Formula & Space group & Method & Remark & Result \\
\hline
Dy2Pd2In & P4/mbm, No. 127 & PBE & 4f moments left out & total spin moment 0.00 μB/formula unit \\
Cu3RhF8 & C222, No. 21 & r2SCAN & - & magnetic moment 2.00 μB/formula unit \\
In3GaN4 & P63mc & HSE06+D3 & - & net moment per formula unit 0.00 μB \\
CoSnCl5F & P1, No. 1 & HSEsol & another spin order may be lower & net moment 3.00 μB/formula unit \\